First-principles data

Crystal, Symmetry, Case, Method, Result
Pd2Pt2SiGe, P3m1, (2+2) SL, PET-OMat-S (machine-learned potential), formation energy -0.57 eV per atom
Mg4W2O9, C2/c, -, r2SCAN+U, hole mass (at 15° from c) 2.7 m_e; hole mass (at 15° from the normal to the bc plane) 5.8 m_e; hole mass (along b) 24 m_e
Zr2Ni6Al, P-3m1, -, DFT-r2SCAN, states at the Fermi level per eV per atom of its element (Zr 4d) 0.59; states at the Fermi level per eV per atom of its element (Ni 3d) 0.37; states at the Fermi level per eV per atom of its element (Al 3p) 0.24
KNdS2, R-3m, -, r2SCAN+rVV10 and r2SCAN, electron Frohlich coupling 2.03; electron polaron binding 74 meV; electron polaron mass 0.85 m_e; hole Frohlich coupling 2.43; hole polaron binding 88 meV; hole polaron mass 1.4 m_e
PbGe4O10, Pnnm, -, r2SCAN+rVV10, volume 10.0 Å³ per atom
Y6GeC2Se3, C2/m, -, DFT-r2SCAN, elastic constant (C44) 81.4 GPa; elastic constant (C55) 62.4 GPa; elastic constant (C66) 53.1 GPa; elastic constant (C15) 10.0 GPa; elastic constant (C25) -3.3 GPa; elastic constant (C35) -3.1 GPa
TiS, I41md, -, DFT-r2SCAN, "electrons per atom (filled shells, Ti 3d) 3.0; band centre from the Fermi level (filled shells, Ti 3d) -2.66 eV; electrons per atom (filled shells, S 3p) 4.6; band centre from the Fermi level (filled shells, S 3p) -5.42 eV"
NiTi(010) slab, Pnma, film 8.1 angstroms in thickness, DFT-PBEsol, surface energy 2.42 J/m²